CaPtAl3 (I4mm, tetragonal)
functional: sX-LDA
conventional cell volume (10 atoms): 189.5 Å³

Ra2MgRuO6 (Fm-3m, cubic)
functional: DFT (r2SCAN)
conventional cell volume (Z = 4): 547.2 Å³

Ti3CrFe4S8 (P-3m1)
functional: DFT-PBE
conventional cell volume: 232.5 Å³
number of atoms in the cell: 16

CeOSe (F-43m, cubic)
functional: r2SCAN+D3(BJ)
conventional cell volume: 246.2 Å³
number of atoms in the cell: 12
volume per atom: 20.52 Å³

YGa3N4 (Pmm2, orthorhombic)
functional: hybrid DFT (HSE06)
conventional cell volume: 102.7 Å³
number of formula units Z: 1
volume per atom: 12.84 Å³

Rb2AgFeCl6 (Fm-3m, cubic)
functional: PBE0
conventional cell volume (Z = 4): 1071 Å³

NaNbS3 (R-3, rhombohedral)
functional: AM05
conventional cell volume (hexagonal axes, 30 atoms): 681.8 Å³

MgAg2 (Cmcm, orthorhombic)
functional: DFT (r2SCAN)
conventional cell volume: 212.2 Å³
number of atoms in the cell: 12

RbScO2 (R-3m)
functional: hybrid DFT (HSE06)
conventional cell volume (hexagonal axes): 175.6 Å³
number of formula units Z: 3
volume per atom: 14.63 Å³

Co2SiO4 (Pnma)
functional: vdW-DF-cx
conventional cell volume (Z = 4): 282.8 Å³

Zn3NiO4 (Cmmm, orthorhombic)
functional: PBEsol+U
remark: not the ground state
conventional cell volume: 144.7 Å³
number of formula units Z: 2
volume per atom: 9.046 Å³

IrPt (R-3m)
functional: r2SCAN+rVV10
conventional cell volume (hexagonal axes): 88.24 Å³
number of formula units Z: 3

Rb2BaThSe4 (P2/m, monoclinic)
functional: PET-OMat-S (machine-learned potential)
conventional cell volume: 292.3 Å³
number of atoms in the cell: 8

Pt4Cd3Al (I4/mmm, tetragonal)
functional: DFT (r2SCAN)
conventional cell volume (Z = 2): 261.7 Å³

Nb3MnC (P4/nmm, tetragonal)
functional: DFT (r2SCAN)
conventional cell volume: 293.2 Å³
number of atoms in the cell: 20

HgZnS2 (R3m, rhombohedral)
functional: Stillinger-Weber (force field)
conventional cell volume (hexagonal axes): 267.8 Å³
number of formula units Z: 3

ZrTa2C (C2/m, monoclinic)
functional: DFT (r2SCAN)
conventional cell volume (Z = 2): 130.1 Å³

Cd2Zn2STe3 (P3m1, trigonal)
functional: DFT (r2SCAN)
conventional cell volume: 235.7 Å³
number of formula units Z: 1
volume per atom: 29.46 Å³

IrRhAl2 (P4/mmm, tetragonal)
functional: DFT (LDA)
conventional cell volume (Z = 1): 52.00 Å³

Zn2GaNO2 (Cmc2_1, orthorhombic)
functional: SevenNet-0 (machine-learned potential)
conventional cell volume (24 atoms): 293.7 Å³
volume per atom: 12.24 Å³

La2Ni4AlSi3 (P4mm, tetragonal)
functional: DFT (r2SCAN)
conventional cell volume: 167.1 Å³
number of atoms in the cell: 10

BaTiTa2O8 (P-3m1, trigonal)
functional: hybrid DFT (HSE06)
conventional cell volume: 204.2 Å³
number of formula units Z: 1
volume per atom: 17.02 Å³

Mo6SnPb (P4/mmm, tetragonal)
functional: DFT-PBEsol
conventional cell volume (Z = 1): 133.0 Å³
volume per atom: 16.63 Å³

ferberite (ferrous tungstate) (P2/c, monoclinic)
functional: PBE0
conventional cell volume (12 atoms): 135.1 Å³

MgCr4O8 (F-43m, cubic)
functional: PET-OMat-S (machine-learned potential)
conventional cell volume (52 atoms): 599.7 Å³
volume per atom: 11.53 Å³

Zn2MgCdS3Se (Pm, monoclinic)
functional: DFT (LDA)
conventional cell volume (8 atoms): 174.7 Å³

YScAu2Pb2 (P3m1)
functional: PET-MAD-S 1.6 (machine-learned potential)
conventional cell volume: 142.8 Å³
number of atoms in the cell: 6
volume per atom: 23.80 Å³

VCu2 (Immm, orthorhombic)
functional: DFT-PBEsol
conventional cell volume (Z = 2): 70.83 Å³

BaPdTe2 (I-4m2, tetragonal)
functional: WC
conventional cell volume (Z = 2): 239.1 Å³
volume per atom: 29.89 Å³

Ba2SrMg2Cu2P4 (P-3m1, trigonal)
functional: hybrid DFT (HSE06)
conventional cell volume (Z = 1): 257.3 Å³

MnFe6Ga (P-6m2, hexagonal)
functional: DFT (r2SCAN)
conventional cell volume (8 atoms): 97.04 Å³

K4Br2IClF4 (Amm2, orthorhombic)
functional: DFT (LDA)
conventional cell volume (Z = 2): 529.0 Å³